DFT results

[r²SCAN] Sr5Ca2Sn3N2 (Cmmm): unscreened plasma energy of free electrons = 1.63 eV, least unscreened plasma energy over polarisations = 0.65 eV, lowest plasmon = 7.32 eV, sunlight absorbed by an opaque piece = 62 %, daylight through a 10 nm film = 38 %, width of hyperbolic range = 0.00 eV
[r²SCAN] Mg2RhPt (P4/mmm): unscreened plasma energy of free electrons = 6.02 eV, least unscreened plasma energy over polarisations = 5.91 eV, lowest plasmon = 15.42 eV, plasmonic quality −ε1/ε2 at 633 nm = 0.62, sunlight absorbed by an opaque piece = 33 %, daylight through a 10 nm film = 29 %
[r²SCAN] La2PtAu3Zn4 (P-4m2): unscreened plasma energy of free electrons = 4.15 eV, least unscreened plasma energy over polarisations = 3.14 eV, lowest plasmon = 11.13 eV, plasmonic quality −ε1/ε2 at 633 nm = 0.57, sunlight absorbed by an opaque piece = 32 %, daylight through a 10 nm film = 30 %
[r²SCAN] LiAcPt2Sn2 (P-3m1): unscreened plasma energy of free electrons = 4.95 eV, least unscreened plasma energy over polarisations = 2.62 eV, lowest plasmon = 12.49 eV, plasmonic quality −ε1/ε2 at 633 nm = 0.53, sunlight absorbed by an opaque piece = 42 %, daylight through a 10 nm film = 43 %
[r²SCAN] Sc8C3O (R-3m): unscreened plasma energy of free electrons = 2.87 eV, least unscreened plasma energy over polarisations = 1.50 eV, lowest plasmon = 12.50 eV, plasmonic quality −ε1/ε2 at 633 nm = 0.00, sunlight absorbed by an opaque piece = 57 %, daylight through a 10 nm film = 50 %
[r²SCAN] TiRh (Cmmm): unscreened plasma energy of free electrons = 4.80 eV, least unscreened plasma energy over polarisations = 4.55 eV, lowest plasmon = 11.19 eV, sunlight absorbed by an opaque piece = 42 %, daylight through a 10 nm film = 23 %, width of hyperbolic range = 0.00 eV
[r²SCAN] Sc3Mo2Si3 (P63/mcm): unscreened plasma energy of free electrons = 2.19 eV, least unscreened plasma energy over polarisations = 1.97 eV, lowest plasmon = 17.86 eV, sunlight absorbed by an opaque piece = 45 %, daylight through a 10 nm film = 23 %, width of hyperbolic range = 0.00 eV
[r²SCAN] Dy2OsB6 (Pbam): unscreened plasma energy of free electrons = 1.70 eV, least unscreened plasma energy over polarisations = 1.25 eV, lowest plasmon = 20.24 eV, sunlight absorbed by an opaque piece = 56 %, daylight through a 10 nm film = 27 %, width of hyperbolic range = 0.00 eV
[r²SCAN] BaYMg2 (P4/mmm): unscreened plasma energy of free electrons = 3.22 eV, least unscreened plasma energy over polarisations = 2.57 eV, lowest plasmon = 9.50 eV, plasmonic quality −ε1/ε2 at 633 nm = 0.25, sunlight absorbed by an opaque piece = 43 %, daylight through a 10 nm film = 35 %
[r²SCAN] Sc5In3 (P63/mcm): unscreened plasma energy of free electrons = 1.71 eV, least unscreened plasma energy over polarisations = 1.63 eV, lowest plasmon = 12.75 eV, plasmonic quality −ε1/ε2 at 633 nm = 0.36, sunlight absorbed by an opaque piece = 46 %, daylight through a 10 nm film = 41 %
[r²SCAN] Ti2Ni3Pd3 (Pmmm): unscreened plasma energy of free electrons = 2.28 eV, least unscreened plasma energy over polarisations = 2.17 eV, lowest plasmon = 10.55 eV, sunlight absorbed by an opaque piece = 36 %, daylight through a 10 nm film = 8 %, width of hyperbolic range = 0.00 eV
[r2SCAN+rVV10] La6Ru2PtCl3 (C2/m): unscreened plasma energy of free electrons = 2.65 eV, least unscreened plasma energy over polarisations = 0.81 eV, lowest plasmon = 11.05 eV, sunlight absorbed by an opaque piece = 58 %, daylight through a 10 nm film = 39 %, width of hyperbolic range = 0.10 eV
[r²SCAN] PdSn5As4 (I4/mmm): unscreened plasma energy of free electrons = 6.48 eV, least unscreened plasma energy over polarisations = 4.99 eV, lowest plasmon = 15.60 eV, plasmonic quality −ε1/ε2 at 633 nm = 0.56, sunlight absorbed by an opaque piece = 24 %, daylight through a 10 nm film = 11 %
[r²SCAN] Pd3Bi2S2 (C2/m): unscreened plasma energy of free electrons = 3.59 eV, least unscreened plasma energy over polarisations = 2.83 eV, lowest plasmon = 18.37 eV, sunlight absorbed by an opaque piece = 46 %, daylight through a 10 nm film = 27 %, width of hyperbolic range = 0.00 eV
[r²SCAN] Cu2AuSn4 (R-3m): unscreened plasma energy of free electrons = 7.32 eV, least unscreened plasma energy over polarisations = 6.65 eV, lowest plasmon = 13.66 eV, plasmonic quality −ε1/ε2 at 633 nm = 0.85, sunlight absorbed by an opaque piece = 22 %, daylight through a 10 nm film = 15 %
[r²SCAN] Y2RhPtGa4 (Amm2): unscreened plasma energy of free electrons = 4.47 eV, least unscreened plasma energy over polarisations = 3.84 eV, lowest plasmon = 14.31 eV, plasmonic quality −ε1/ε2 at 633 nm = 0.04, sunlight absorbed by an opaque piece = 44 %, daylight through a 10 nm film = 28 %
[r²SCAN] Sr2Pt3Sn (R-3m): unscreened plasma energy of free electrons = 5.11 eV, least unscreened plasma energy over polarisations = 4.13 eV, lowest plasmon = 11.66 eV, plasmonic quality −ε1/ε2 at 633 nm = 0.71, sunlight absorbed by an opaque piece = 34 %, daylight through a 10 nm film = 36 %
[r²SCAN] Mg2MoRh5B2 (P4/mbm): unscreened plasma energy of free electrons = 3.63 eV, least unscreened plasma energy over polarisations = 2.73 eV, lowest plasmon = 16.66 eV, sunlight absorbed by an opaque piece = 44 %, daylight through a 10 nm film = 20 %, width of hyperbolic range = 0.00 eV
[r²SCAN] Ca3PtGe3 (C2/m): unscreened plasma energy of free electrons = 3.03 eV, least unscreened plasma energy over polarisations = 1.97 eV, lowest plasmon = 13.75 eV, sunlight absorbed by an opaque piece = 55 %, daylight through a 10 nm film = 32 %, width of hyperbolic range = 0.00 eV
[r²SCAN] Ag4Zn5Ga2 (P2/m): unscreened plasma energy of free electrons = 6.17 eV, least unscreened plasma energy over polarisations = 6.04 eV, lowest plasmon = 11.55 eV, plasmonic quality −ε1/ε2 at 633 nm = 0.92, sunlight absorbed by an opaque piece = 22 %, daylight through a 10 nm film = 16 %
[r²SCAN] La2Rh3In (R-3m): unscreened plasma energy of free electrons = 3.52 eV, least unscreened plasma energy over polarisations = 3.35 eV, lowest plasmon = 11.89 eV, plasmonic quality −ε1/ε2 at 633 nm = 0.04, sunlight absorbed by an opaque piece = 43 %, daylight through a 10 nm film = 23 %
[r²SCAN] LaScAg2 (P4/mmm): unscreened plasma energy of free electrons = 4.50 eV, least unscreened plasma energy over polarisations = 3.62 eV, lowest plasmon = 11.00 eV, plasmonic quality −ε1/ε2 at 633 nm = 0.33, sunlight absorbed by an opaque piece = 39 %, daylight through a 10 nm film = 35 %
[r²SCAN] La3Ir2Si2 (Cmcm): unscreened plasma energy of free electrons = 2.25 eV, least unscreened plasma energy over polarisations = 1.74 eV, lowest plasmon = 14.43 eV, sunlight absorbed by an opaque piece = 47 %, daylight through a 10 nm film = 30 %, width of hyperbolic range = 0.00 eV
[r2SCAN+rVV10] In4GaBi2 (Cmmm): unscreened plasma energy of free electrons = 7.22 eV, least unscreened plasma energy over polarisations = 6.55 eV, lowest plasmon = 11.48 eV, plasmonic quality −ε1/ε2 at 633 nm = 1.2, sunlight absorbed by an opaque piece = 19 %, daylight through a 10 nm film = 17 %
[r²SCAN] SrMg2In3 (Cmcm): unscreened plasma energy of free electrons = 3.64 eV, least unscreened plasma energy over polarisations = 3.30 eV, lowest plasmon = 10.97 eV, plasmonic quality −ε1/ε2 at 633 nm = 0.46, sunlight absorbed by an opaque piece = 33 %, daylight through a 10 nm film = 16 %
[r²SCAN] YPd3Ga4 (P4/mmm): unscreened plasma energy of free electrons = 6.44 eV, least unscreened plasma energy over polarisations = 5.10 eV, lowest plasmon = 13.49 eV, plasmonic quality −ε1/ε2 at 633 nm = 1.1, sunlight absorbed by an opaque piece = 27 %, daylight through a 10 nm film = 39 %
[r²SCAN] YAsS (P4/nmm): unscreened plasma energy of free electrons = 5.29 eV, least unscreened plasma energy over polarisations = 0.38 eV, lowest plasmon = 18.06 eV, plasmonic quality −ε1/ε2 at 633 nm = 0.54, sunlight absorbed by an opaque piece = 45 %
[r²SCAN] Fe4Pd5Pt (P4/mmm): unscreened plasma energy of free electrons = 6.27 eV, least unscreened plasma energy over polarisations = 5.00 eV, plasmonic quality −ε1/ε2 at 633 nm = 0.47, sunlight absorbed by an opaque piece = 32 %, daylight through a 10 nm film = 21 %, width of hyperbolic range = 0.00 eV
[r²SCAN] Ti2IrZn (P4/mmm): unscreened plasma energy of free electrons = 4.42 eV, least unscreened plasma energy over polarisations = 3.81 eV, lowest plasmon = 14.83 eV, sunlight absorbed by an opaque piece = 43 %, daylight through a 10 nm film = 22 %, width of hyperbolic range = 0.00 eV
[r²SCAN] W2Cr (Cmcm): unscreened plasma energy of free electrons = 5.91 eV, least unscreened plasma energy over polarisations = 5.66 eV, sunlight absorbed by an opaque piece = 37 %, daylight through a 10 nm film = 15 %, width of hyperbolic range = 0.00 eV, mean interband ε2 from 800 to 2500 nm = 42
[r²SCAN] Zr5Al (P4/mmm): unscreened plasma energy of free electrons = 4.41 eV, least unscreened plasma energy over polarisations = 3.43 eV, lowest plasmon = 16.31 eV, plasmonic quality −ε1/ε2 at 633 nm = 0.22, sunlight absorbed by an opaque piece = 37 %, daylight through a 10 nm film = 24 %
[r²SCAN] ordered Ta2Ga0.5Al0.5 (P4/mcc): unscreened plasma energy of free electrons = 3.71 eV, least unscreened plasma energy over polarisations = 3.00 eV, lowest plasmon = 20.00 eV, sunlight absorbed by an opaque piece = 45 %, daylight through a 10 nm film = 19 %, width of hyperbolic range = 0.00 eV